Simulation summary

Task: estimate the r2SCAN+rVV10 result for Rb2PdSe4 (C2/m).
Answer: O$_{2}$ uptake by weight in the first reaction step 4.0 %